r2SCAN+U+rVV10 predicts that O3-nickel(IV) oxide (temperature: 300 K) has a lattice thermal conductivity (κ<sub>l</sub>) along [100] of 410 W m-1 K-1, a lattice thermal conductivity along the b axis of 410 W m-1 K-1 and a lattice thermal conductivity along [001] of 5.7 W m-1 K-1.
DFT (r2SCAN) predicts that Sr2Zr7O16 in R-3 (at 600 K) has a lattice thermal conductivity (k<sub>L</sub>) of 3.3 W m-1 K-1, an isotopically pure κ<sub>ph</sub> of 3.3 W m-1 K-1, a lattice thermal conductivity including grain-boundary scattering (100 nm grains) of 2.8 W m-1 K-1, a thermal diffusivity due to phonons of 1.1 mm²/s, a volumetric heat capacity at constant volume of 3.02 MJ/(m³ K) and an anharmonic phonon linewidth as a percentage of phonon frequency (weighted by heat capacity) of 5.1.
DFT (r2SCAN) gives trigonal BaNbSbO<sub>6</sub> in No. 163 (temperature: 300 K) a lattice thermal conductivity (κ<sub>l</sub>) along [100] of 4.5 W m-1 K-1, a lattice thermal conductivity along the b axis of 4.5 W m-1 K-1 and a lattice thermal conductivity along [001] of 2.5 W m-1 K-1.
DFT (r2SCAN) gives hexagonal Ca<sub>5</sub>V<sub>3</sub>O<sub>13</sub> in No. 176 (temperature: 300 K) a lattice thermal conductivity (k<sub>L</sub>) of 1.4 W m-1 K-1, an isotopically pure κ<sub>ph</sub> of 1.4 W m-1 K-1, a lattice thermal conductivity including grain-boundary scattering (100 nm grains) of 1.3 W m-1 K-1, a thermal diffusivity due to phonons of 0.61 mm²/s, a volumetric heat capacity at constant volume of 2.29 MJ/(m³ K) and an anharmonic phonon linewidth as a percentage of phonon frequency (weighted by heat capacity) of 5.5.
r2SCAN+rVV10 gives CeLa3Rb4Se8 in R-3m, No. 166 (absolute temperature 600 K) a lattice thermal conductivity (κ<sub>l</sub>) along [100] of 1.7 W m-1 K-1, a lattice thermal conductivity along the b axis of 1.7 W m-1 K-1 and a lattice thermal conductivity along [001] of 0.97 W m-1 K-1.
r2SCAN+rVV10 gives ottemannite ditin trisulfide in No. 62 (temperature: 300 K) a lattice thermal conductivity (κ<sub>l</sub>) along [100] of 0.99 W m-1 K-1, a lattice thermal conductivity along the b axis of 4.7 W m-1 K-1 and a lattice thermal conductivity along [001] of 0.78 W m-1 K-1.
DFT (r2SCAN) gives rhombohedral Ba<sub>2</sub>Ta<sub>15</sub>O<sub>32</sub> in No. 148 (temperature: 300 K) (remark: metallic, and in good metals electrons carry most of the heat; the lattice part leaves out scattering by electrons, so may be too high) a lattice thermal conductivity (κ<sub>l</sub>) along [100] of 2.5 W m-1 K-1, a lattice thermal conductivity along the b axis of 2.5 W m-1 K-1 and a lattice thermal conductivity along [001] of 2.0 W m-1 K-1.
r2SCAN+U predicts that Mg2InMoO6 in P1 (at 600 K) has a lattice thermal conductivity (k<sub>L</sub>) of 3.3 W m-1 K-1, an isotopically pure κ<sub>ph</sub> of 3.3 W m-1 K-1, a lattice thermal conductivity including grain-boundary scattering (100 nm grains) of 2.7 W m-1 K-1, a thermal diffusivity due to phonons of 0.96 mm²/s, a volumetric heat capacity at constant volume of 3.45 MJ/(m³ K) and an anharmonic phonon linewidth as a percentage of phonon frequency (weighted by heat capacity) of 4.5.
r2SCAN+rVV10 predicts that tetragonal aluminium thiophosphate in No. 112 (temperature: 300 K) has a lattice thermal conductivity (κ<sub>l</sub>) along [100] of 6.5 W m-1 K-1, a lattice thermal conductivity along the b axis of 6.5 W m-1 K-1 and a lattice thermal conductivity along [001] of 0.74 W m-1 K-1.
r2SCAN+U+rVV10 gives VBr2 in P-3m1 (at 300 K) a lattice thermal conductivity (κ<sub>l</sub>) along [100] of 14 W m-1 K-1, a lattice thermal conductivity along the b axis of 14 W m-1 K-1 and a lattice thermal conductivity along [001] of 1.3 W m-1 K-1.
r2SCAN+rVV10 gives orthorhombic Nd<sub>4</sub>N<sub>2</sub>Te<sub>3</sub> in No. 62 (temperature: 300 K) a lattice thermal conductivity (κ<sub>l</sub>) along [100] of 1.0 W m-1 K-1, a lattice thermal conductivity along the b axis of 1.6 W m-1 K-1 and a lattice thermal conductivity along [001] of 1.0 W m-1 K-1.
DFT (r2SCAN) gives triclinic MnGa<sub>2</sub>SeS<sub>3</sub> in No. 1 (temperature: 600 K) a lattice thermal conductivity (κ<sub>l</sub>) along [100] of 3.6 W m-1 K-1, a lattice thermal conductivity along the b axis of 3.7 W m-1 K-1 and a lattice thermal conductivity along [001] of 4.8 W m-1 K-1.